{"compound": "ordered Hf₀.₅Zr₀.₅MoSi", "space_group": "I4mm", "method": "PBEsol", "unit cell volume (12 atoms) [Å³]": 199.5}
{"compound": "Li2 O6 P1 Ta1", "space_group": "R3̄", "method": "SevenNet-0 (machine-learned potential)", "cell volume V (hexagonal axes, Z = 3) [Å³]": 273.3}